Computed values

Cd2ZnSe2S (Cmc21), holes
functional: r2SCAN + spin-orbit coupling
thermopower S with 1e+18 carriers/cm³ at 600 K: 612 μV/K
thermopower S with 1e+19 carriers/cm³ at 600 K: 415 μV/K
thermopower S with 1e+20 carriers/cm³ at 600 K: 231 μV/K
thermopower S with 1e+21 carriers/cm³ at 600 K: 95 μV/K

SrBi2O4 (No. 166), mobile holes (h⁺)
functional: HSE06 + spin-orbit coupling
thermopower S with 1e+18 carriers/cm³ at 600 K: 693 μV/K
thermopower S with 1e+19 carriers/cm³ at 600 K: 495 μV/K
thermopower S with 1e+20 carriers/cm³ at 600 K: 298 μV/K
thermopower S with 1e+21 carriers/cm³ at 600 K: 121 μV/K

YScO2Te (No. 11), mobile holes (h⁺)
functional: HSE06 + spin-orbit coupling
thermopower S with 1e+18 carriers/cm³ at 600 K: 587 μV/K
thermopower S with 1e+19 carriers/cm³ at 600 K: 390 μV/K
thermopower S with 1e+20 carriers/cm³ at 600 K: 201 μV/K
thermopower S with 1e+21 carriers/cm³ at 600 K: 45 μV/K

LiB2N2H11 (No. 14), mobile holes (h⁺)
functional: HSE06 + spin-orbit coupling
thermopower S with 1e+18 carriers/cm³ at 600 K: 806 μV/K
thermopower S with 1e+19 carriers/cm³ at 600 K: 608 μV/K
thermopower S with 1e+20 carriers/cm³ at 600 K: 409 μV/K
thermopower S with 1e+21 carriers/cm³ at 600 K: 212 μV/K

LiHoO2 (No. 14), conduction electrons
functional: r2SCAN + spin-orbit coupling
thermopower S with 1e+18 carriers/cm³ at 600 K: -486 μV/K
thermopower S with 1e+19 carriers/cm³ at 600 K: -291 μV/K
thermopower S with 1e+20 carriers/cm³ at 600 K: -119 μV/K

ordered MgTe0.25Se0.75 (No. 160), conduction electrons
functional: HSE06 + spin-orbit coupling
thermopower S with 1e+18 carriers/cm³ at 600 K: -383 μV/K
thermopower S with 1e+19 carriers/cm³ at 600 K: -195 μV/K
thermopower S with 1e+20 carriers/cm³ at 600 K: -62 μV/K

La3Ga5HfO14 (P321), electrons
functional: HSE06 + spin-orbit coupling
thermopower S with 1e+18 carriers/cm³ at 600 K: -471 μV/K
thermopower S with 1e+19 carriers/cm³ at 600 K: -277 μV/K
thermopower S with 1e+20 carriers/cm³ at 600 K: -111 μV/K

ZnIn2Te4 (zinc indium telluride) (No. 82), conduction electrons
functional: HSE06 + spin-orbit coupling
thermopower S with 1e+18 carriers/cm³ at 600 K: -440 μV/K
thermopower S with 1e+19 carriers/cm³ at 600 K: -269 μV/K
thermopower S with 1e+20 carriers/cm³ at 600 K: -160 μV/K
thermopower S with 1e+21 carriers/cm³ at 600 K: -79 μV/K